First-principles data

| formula | space group | functional | result |
|---|---|---|---|
| tetragonal BSi2As | I-42d, no. 122 | r2SCAN+D4 | cell volume 257.3 Å³; number of atoms in the cell 16 |
| rhombohedral Y3Sc3Al2N8 | R3m, no. 160 | DFT (PBEsol) | cell volume (hexagonal axes, Z = 3) 557.1 Å³; volume per atom 11.61 Å³ |